Computed values

ScTa₂Al₄ in I4/mmm, Sc 2p3/2 by HSE -> binding energy from the Fermi level 398.41 eV
TiCu₂P in I4₁/amd, Ti 2p, reference: titanium, in space group 194 by r²SCAN -> binding energy from the Fermi level 454.25 eV, binding energy shift 0.45 eV, initial state part of the shift 0.55 eV, screening part of the shift -0.10 eV
A15 wolfram, W 4f, reference: tungsten, in space group 229 by r²SCAN -> binding energy from the Fermi level 31.19 eV, binding energy shift -0.21 eV, initial state part of the shift -0.23 eV, screening part of the shift 0.02 eV
CoSn2 in I4/mcm, Sn 3d core level, reference: white tin, in space group 141 by r²SCAN -> binding energy from the Fermi level 485.17 eV, binding energy shift 0.27 eV, initial state part of the shift 0.09 eV, screening part of the shift 0.19 eV
Co₃NiSi₈ in Pm3̄m, Co 2p, reference: CoTe2, in space group 164 by r²SCAN -> binding energy from the Fermi level 778.61 eV, binding energy shift 0.55 eV, initial state part of the shift 0.41 eV, screening part of the shift 0.14 eV
stannite-type copper cadmium tin selenide, Cd 3d, reference: cadmium, in space group 194 by r²SCAN -> binding energy from the Fermi level 405.05 eV, binding energy shift -0.15 eV, initial state part of the shift -0.77 eV, screening part of the shift 0.62 eV
CrPd5As in P4/mmm, Pd 3d core level, reference: palladium, in space group 225 by r²SCAN -> binding energy from the Fermi level 336.04 eV, binding energy shift 0.96 eV, initial state part of the shift 0.42 eV, screening part of the shift 0.54 eV
zinc-blende mercury(II) selenide, Hg 4f, reference: mercury, in space group 166 by r²SCAN -> binding energy from the Fermi level 99.43 eV, binding energy shift -0.47 eV, initial state part of the shift -0.75 eV, screening part of the shift 0.28 eV
chalcopyrite CdSnAs2 in I-42d, Cd 3d core level, reference: cadmium, in space group 194 by r²SCAN -> binding energy from the Fermi level 404.50 eV, binding energy shift -0.70 eV, initial state part of the shift -1.10 eV, screening part of the shift 0.40 eV
Ce3Tl in Pm-3m, Tl 4f core level, reference: thallium, in space group 194 by r²SCAN -> binding energy from the Fermi level 117.02 eV, binding energy shift -0.78 eV, initial state part of the shift -0.57 eV, screening part of the shift -0.22 eV
Cu3Au-type MnNi₃, Ni 2p, reference: NiAl, in space group 221 by r²SCAN -> binding energy from the Fermi level 852.28 eV, binding energy shift -0.52 eV, initial state part of the shift -0.09 eV, screening part of the shift -0.43 eV